Calculations on CuLaTe2 (R-3m) with PBEsol yield a unit cell volume (hexagonal axes) of 331.6 Å³, a number of formula units Z of 3 and a volume per atom of 27.63 Å³.

Calculations on monoclinic Ti3O5(OH)2 (#12) with revPBE yield a unit-cell volume of 608.2 Å³, a number of atoms in the cell of 48 and a volume per atom of 12.67 Å³.

With HSE06, we obtain for Ti2TaC (P63/mmc) a cell volume V of 113.4 Å³ and a number of atoms in the cell of 8.

With r2SCAN, we obtain for Pd7B4 (C2/c) a conventional cell volume (Z = 4) of 545.2 Å³.

Calculations on cubic Cu3Ga (#225) with PET-OMat-S (machine-learned potential) yield a cell volume V (Z = 4) of 201.0 Å³.

Calculations on orthorhombic Mn6FeCo5 (#71) with PBEsol yield a unit cell volume of 264.1 Å³ and a number of formula units Z of 2.

With r2SCAN, we obtain for orthorhombic Mg2Pd2Al (#71) a unit-cell volume of 173.3 Å³, a number of atoms in the cell of 10 and a volume per atom of 17.33 Å³.

Calculations on trigonal NiPt7Cu4 (#164) with r2SCAN yield a conventional cell volume of 166.6 Å³ and a number of atoms in the cell of 12.

Calculations on LiAgSe (Pmn21) with r2SCAN yield a unit-cell volume of 120.6 Å³ and a number of atoms in the cell of 6.

Calculations on tetragonal Sr2GeO4 (#139) with PBEsol+D3(BJ)-ATM yield a unit-cell volume (Z = 2) of 176.6 Å³ and a volume per atom of 12.61 Å³.

Calculations on Zr2NbAlB8 (P6/mmm) with r2SCAN yield a unit-cell volume (12 atoms) of 114.8 Å³ and a volume per atom of 9.570 Å³.

Calculations on ZrPt5Cu2 (I4/mmm) with LDA yield a unit cell volume of 228.6 Å³ and a number of atoms in the cell of 16.

With LDA, we obtain for tetragonal BaCa2Mg (#123) a unit cell volume (Z = 1) of 144.5 Å³.

Calculations on orthorhombic LiBaEuO3 (#63) with r2SCAN yield a unit cell volume of 365.3 Å³ and a number of atoms in the cell of 24.

With LDA, we obtain for WMo (Fd-3m) a unit cell volume (16 atoms) of 244.1 Å³.

With vdW-DF3-opt2, we obtain for trigonal MgCdSTe (#156) a unit-cell volume of 116.5 Å³ and a number of atoms in the cell of 4.

With PBE+D3(BJ), we obtain for trigonal TiS2 (#164) a unit cell volume of 53.72 Å³ and a number of atoms in the cell of 3.

Calculations on monoclinic Mg3PCl3 (#6) with BEEF-vdW yield a unit-cell volume of 196.0 Å³ and a number of formula units Z of 1.

With PBE, we obtain for orthorhombic Au3Ga3Sn2 (#25) a conventional cell volume of 188.0 Å³, a number of atoms in the cell of 8 and a volume per atom of 23.50 Å³.

With r2SCAN-L, we obtain for HfTaIn4 (P4/mmm) a cell volume of 135.7 Å³ and a number of formula units Z of 1.

Calculations on orthorhombic CsLiPuTe3 (#63) with r2SCAN+rVV10 yield a cell volume (Z = 4) of 861.1 Å³.

Calculations on tetragonal BeZnS2 (#115) with r2SCAN yield a unit-cell volume (4 atoms) of 67.60 Å³.

Calculations on rhombohedral AgOsO3 (#167) with r2SCAN yield a unit-cell volume (hexagonal axes, Z = 6) of 338.7 Å³ and a volume per atom of 11.29 Å³.

With r2SCAN+rVV10, we obtain for monoclinic Sn4Ge4SeS3Te4 (#8) a cell volume V (32 atoms) of 859.0 Å³.